Computed values

| compound | space group | functional | result |
|---|---|---|---|
| Ca2PdO3 | Immm, No. 71 | DFT-LDA | volume of the unit cell (Z = 2) 149.9 Å³; volume per atom 12.49 Å³ |
| NiAs-type titanium monotelluride | - | OFR2 | unit-cell volume 83.25 Å³; number of formula units Z 2; volume per atom 20.81 Å³ |
| VP (vanadium phosphide) | Pnma, No. 62 | r2SCAN meta-GGA | cell volume V (Z = 4) 106.5 Å³ |
| WTa2S5Te | P3m1, No. 156 | r²SCAN+rVV10 | volume of the conventional unit cell 180.5 Å³; number of atoms in the cell 9 |
| ScRhGa3 | Pnma, No. 62 | r2SCAN meta-GGA | unit-cell volume 344.2 Å³; number of formula units Z 4 |
| TiAl2 | P6/mmm, No. 191 | HSE06 hybrid DFT | cell volume V (Z = 1) 47.48 Å³; volume per atom 15.83 Å³ |
| MgCdO2 | P-4m2, No. 115 | PBE+D3(BJ) | unit cell volume 56.25 Å³; number of atoms in the cell 4 |
| AgF (silver fluoride) | Cmcm, No. 63 | rev-vdW-DF2 | volume of the unit cell 122.8 Å³; number of atoms in the cell 8 |